DFT results

Calculations on BiRhSr (P2_1/m) with r2SCAN+rVV10 yield an interband part of Im ε(ω) at a photon energy of 0.5 eV of 14, an interband part of Im ε(ω) at a photon energy of 0.75 eV of 31, an interband part of Im ε(ω) at a photon energy of 1 eV of 16, an interband part of Im ε(ω) at a photon energy of 1.25 eV of 15, an interband part of Im ε(ω) at a photon energy of 1.5 eV of 13 and an interband part of Im ε(ω) at a photon energy of 2 eV of 16.
Calculations on BaCl6Pt (R-3m) with r2SCAN+rVV10 yield a mean Bader atomic volume of barium of 26.6 Å3, a mean Bader atomic volume of platinum of 14.2 Å3 and a mean Bader atomic volume of chlorine of 26.9 Å3.
Calculations on hole carriers in AgAsSr (P6_3/mmc) with HSE06 + SOC yield a peak τ-scaled power factor σS²/τ at room temperature under the constraint abs(S) ≥ 100 μV K⁻¹ of 3.2 ×10¹⁰ W/(m K² s).
With HSE06, we obtain for C3H3LiMnO6 (P2_13) a calculated direct band gap of 4.90 eV.
Calculations on PaCu4Al2 (I4/mmm) with r2SCAN yield a Bader partial charge averaged over Pa sites of 1.58 e, a Bader partial charge averaged over Cu sites of -0.93 e and a Bader partial charge averaged over Al sites of 1.07 e.
With r2SCAN, we obtain for a vacancy–La defect pair (v_Al–La_Al) in α-Al2O3 (remark: La_Al–v_Al(-3) may not be converged; La_Al–v_Al can rearrange into a lower defect) a metastable (-3/-2) CTL above the VBM of 1.76 eV.
With HSE06, we obtain for a vanadium vacancy defect in O9V2Zn4 (P2_1) (crystallographic site 2a located at 0.14, 0.17, 0.0) (remark: further charges may be stable) a (-5/-3) CTL above the VBM of 2.63 eV and a (-5/-3) CTL below the CBM of 1.36 eV.
With r2SCAN + SOC, we obtain for negative charge carriers (e⁻) in BaC2N2O2 (R-3c) a S (300 K, doping 1e+18 cm⁻³) of -652 uV/K, a S (300 K, doping 1e+19 cm⁻³) of -454 uV/K and a S (300 K, doping 1e+20 cm⁻³) of -258 uV/K.
With r2SCAN, we obtain for CoPd7 (I4/mmm) a Co atomic magnetic moment μ(Co) of 2.36 μ_B.
Calculations on AuCu6Zn5 (Immm) with r2SCAN yield a density of states at the Fermi energy including spin-orbit interaction of 0.26 per eV per atom.
With r2SCAN, we obtain for Li3Zn29Zr16 (R32) a crystallographic density Dx of 7.03 g/cm^3, a formation energy with respect to competing phases of 15 meV per atom, a cohesive energy of 3.21 eV atom⁻¹ and a total DOS at the Fermi energy of 0.39 per eV per atom.
With r2SCAN, we obtain for Ce2Rh3Ge5 (Ibam) a Ce-5d N(EF) per eV per Ce atom of 0.51, a Ce-4f N(EF) per eV per Ce atom of 1.34, a Rh-4d N(EF) per eV per Rh atom of 0.50, a Ge-4s N(EF) per eV per Ge atom of 0.027 and a Ge-4p N(EF) per eV per Ge atom of 0.27.
With PBEsol+DMFT, we obtain for PtSbTa5V (Pmm2) a largest long-lived d-shell local moment in the paramagnetic state of 0.855 μ_B, a max. instantaneous d moment of 2.028 μ_B and a ratio of the quasiparticle effective mass to the band mass of 1.289.
With r2SCAN+U+rVV10, we obtain for Rb2NaNiBr6 (R-3m) a magnetic moment per atom of 0.0 Bohr magnetons per atom.
Calculations on the (0001) surface plane of ordered MoSe0.5S1.5 (P-6m2) (Se-terminated, with Mo beneath, from the bulk band edges) with HSE06 yield a surface ionization potential of 5.6 eV.
Calculations on the (110) surface plane of Al4Cu5 (I4/mmm) (5.6 Å slab) with HISS (remark: doubtful) yield a density of states within about 0.2 eV of the Fermi energy of 0.270 states/eV per atom.
Calculations on Al3BInSb5 (R3m) with r2SCAN yield a reflectance (589 nm) of 37.33 %, an index of refraction at 589 nm of 4.057, an extinction coefficient at 589 nm of 0.566, an index of refraction at 193 nm of 0.846 and an extinction coefficient at 193 nm of 2.339.
Calculations on glassy Al0.89Hf0.11Ox with r2SCAN (remark: a learned potential made the glass) yield a DC dielectric constant of 9.065.
With r2SCAN, we obtain for CdGeAsP (Cc) (at 300 K) a lattice thermal conductivity of 8.5 W/(m·K), a κ_lat without phonon-isotope scattering of 8.6 W/(m·K), a κ_lat (grain size 100 nm) of 3.2 W/(m·K), a phonon thermal diffusivity Dph of 5.3 mm²/s, a ρc_v of 1.60 MJ/(m³ K) and a heat-capacity-weighted anharmonic phonon linewidth as a percentage of frequency of 0.99.
With r2SCAN+rVV10, we obtain for the CuPd(110)/β-gallia-structured Ga2O3(010) interface (remark: this method failed a lab check: a work of adhesion's change between two substrates) a work of separation of 1.93 J m⁻², a work of adhesion (capped at twice the metal surface energy) of 1.93 J m⁻² and a contact angle of 91 deg.
With r2SCAN with HSE06's shift, we obtain for glassy Se0.72Ge0.28 (remark: a learned potential made the glass) an index of refraction at 1550 nm of 2.457.
With r2SCAN+rVV10, we obtain for HfSe3Sn (Pnma) a conduction-band effective mass along b of 0.21 m0, an electron effective mass along the c axis of 7.8 m0 and an electron effective mass along [100] of 11 m0.
With r2SCAN, we obtain for the HfB2–CdTe(001) interface a γ_int of 1.96 J m⁻².
With r2SCAN+rVV10, we obtain for amorphous In40Sn31Si29 oxide (remark: a learned potential made the glass) a dens. of 5.543 g/cm^3, a Young's modulus of 108.611 GPa, a mean cationic coordination number ⟨CN⟩ of 5.251, an average distance between bonded atoms of 2.008 Å and a ΔEf of -2.121 eV atom⁻¹.
Calculations on AlCTaZr (P-6m2) with r2SCAN yield a density of states within about 0.2 eV of the Fermi energy of 0.377 states/eV per atom and a structural energy difference relative to the P63mc form of 9.52 meV per atom.
With HISS, we obtain for WN (P-62m) (on the lattice of TaN) a density of states within about 0.2 eV of the Fermi energy of 0.692 states/eV per atom.
Calculations on Cu2In2S5Zn (Cm) with r2SCAN yield a crystallographic density Dx of 4.63 g/cm^3, a formation energy with respect to competing phases of 12 meV per atom and a cohesive energy of 3.58 eV atom⁻¹.
Calculations on Br3K4O2 (C2/c) with r2SCAN+rVV10 shifted to the HSE06 gap yield an energy at which direct absorption first reaches 1 per micrometre of 4.62 eV, a calculated absorption onset relative to the band gap of 1.81 eV, an energy at which direct absorption first reaches 10 per micrometre of 7.22 eV, a direct absorption coefficient at 589 nm of 0.00 per μm and a photovoltaic efficiency limit of a 0.5 μm film from direct optical transitions of 0.3 %.
Calculations on electrons in LiCdBO3 (P-1) with HSE06 + SOC yield a peak τ-scaled power factor σS²/τ at room temperature of 2.9 ×10¹⁰ W/(m K² s), a peak τ-scaled power factor σS²/τ at 600 K of 8.1 ×10¹⁰ W/(m K² s) and a peak τ-scaled power factor σS²/τ at 900 K of 15 ×10¹⁰ W/(m K² s).
With PET-OMAD-S (machine-learned potential), we obtain for AlGa2InP2Sb2 (P1) a ΔHf of -0.2 eV atom⁻¹.
Calculations on Ag2Ca3Mg (P4/mmm) with HSE06 yield a B0 of 29 GPa.
With HSE06, we obtain for AlMoNbTi (P4mm) (sheared by +1.8% between the [001] and [110] axes) (remark: without LO-TO splitting) a top zone-centre optical mode of 320 cm^-1.